Calculated properties

PBEsol gives NbCoAl (Cmcm) a total magnetic moment of 0.00 μB per formula unit.
r²SCAN predicts that AlCo2Sc3 (P4/mmm) has a total magnetic moment of 0.00 μB/formula unit.
r²SCAN+rVV10 gives MoVNaO6 (P1) a net magnetic moment of 0.00 μB/formula unit.
LDA gives AuNi2Pt3 (P4/mmm) a total spin moment of 1.56 μB per formula unit.
r²SCAN predicts that Pt3Ge (I4/mcm) has a magnetic moment of 0.00 μB per formula unit.
r²SCAN+rVV10 predicts that NiLi6Cl8 (Fm-3m) has a total magnetic moment of 0.00 μB/formula unit.
PBE gives MnGeTe2 (Pmmm) a net moment of 0.00 μB/formula unit.
r²SCAN predicts that PdCa2LiH6 (P4/mmm) has a magnetic moment of 0.00 μB/formula unit.